Simulation summary

With PET-OMat-S (machine-learned potential), we obtain for Ga₂PdCaGe (I4mm) a unit cell volume of 198.3 Å³ and a number of formula units Z of 2.
With r2SCAN, we obtain for NiBeMg₅S₈ (Immm) a unit cell volume of 523.2 Å³, a number of atoms in the cell of 30 and a volume per atom of 17.44 Å³.